{"compound": "RbPt3AlO8", "space_group": "Cm", "method": "r2SCAN shifted to the HSE06 gap", "direct optical absorption onset E_onset at 1 μm⁻¹ [eV]": 3.00, "theoretical absorption edge offset above E_g [eV]": 0.13, "direct optical absorption onset E_onset at 10 μm⁻¹ [eV]": 3.44, "direct optical absorption coefficient α at λ = 589 nm [per μm]": 0.00, "ideal solar cell efficiency η (thickness L = 0.5 μm, direct absorption) [%]": 4.3}
{"compound": "SrNi3Ge2", "space_group": "C2/m", "method": "HSE", "theoretical bandgap energy [eV]": 0.00}
{"compound": "GdFeO3-type SrRuO3", "system": "at 600 K", "method": "r²SCAN", "median mean free path of heat-carrying phonons [nm]": 5.5, "median group velocity of heat-carrying phonons [km/s]": 3.0, "median phonon scattering time for heat-carrying modes [ps]": 2.2}
{"compound": "SrMn7O12", "space_group": "Im-3", "method": "r2SCAN+U", "volume-normalised absorption cross-section of a small spherical particle in water over 400–700 nm [μm²/μm³]": 12, "volume-normalised absorption cross-section of a small spherical particle in water over 700–1350 nm [μm²/μm³]": 18}
{"compound": "chalcopyrite BeSiN2", "method": "r²SCAN", "formation energy from the elements [eV/atom]": -1.40}
{"compound": "CsSnFBr2", "space_group": "P21/m", "system": "(010) surface, 13.1 Å film", "method": "optB88-vdW", "remark": "doubtful: the cells may differ in a second way, such as a distortion that only some of them made, so their differences needn't come from the stated change", "surface ionization potential (IP) [eV]": 5.34}
{"compound": "La2TiNbN5", "space_group": "Cmc21, orthorhombic", "method": "r²SCAN", "Ti–N nearest-neighbor distance [Å]": 1.87, "Nb–N nearest-neighbor distance [Å]": 1.90, "La–N nearest-neighbor distance [Å]": 2.47}
{"compound": "Cs2PtF4Cl2", "space_group": "I4/mmm, tetragonal", "system": "-1% uniaxial strain along [001]", "method": "GGA-PBEsol", "wavenumber of the lowest-lying optical phonon at the Brillouin zone centre (negative if imaginary) [cm-1]": 28.36, "average ε_∞": 2.821, "long-wavelength refractive index n_∞ averaged over polarisation directions": 1.680, "optical anisotropy Δn (n_e − n_o)": 0.146}
{"compound": "Ag2Cu3", "space_group": "R-3m, rhombohedral", "method": "optB88-vdW", "average DOS within approximately ±0.2 eV of the Fermi level [states/eV per atom]": 0.273}
{"compound": "RbNa3Li12Si4O16", "space_group": "I4/m", "system": "at 600 K", "method": "r²SCAN", "phonon thermal conductivity (κ_ph) [W/m·K]": 1.8, "κ_lat without phonon-isotope scattering [W/m·K]": 1.8, "phonon thermal conductivity κ_ph in grains of size 100 nm [W/m·K]": 1.6, "lattice thermal diffusivity (D_lat) [mm²/s]": 0.49, "isochoric heat capacity Cv [MJ/(m³ K)]": 3.62, "anharmonic phonon linewidth as a percentage of phonon frequency (weighted by heat capacity)": 7.6}
{"compound": "kieserite (MgSO4·H2O)", "system": "magnesium-site lithium (LiMg)", "method": "HSE", "remark": "further charges may be stable", "(0/1-) level relative to the valence band maximum [eV]": 0.78, "(0/1-) level's depth below the conduction band minimum [eV]": 6.89}
{"compound": "Ti6GeSb", "space_group": "Amm2, orthorhombic", "system": "1 + 1 superlattice", "method": "r²SCAN", "589 nm reflectivity [%]": 54.09, "index of refraction at 589 nm": 3.102, "extinction coefficient k at 589 nm": 3.194, "index of refraction at 193 nm": 1.661, "extinction coefficient k at 193 nm": 2.441}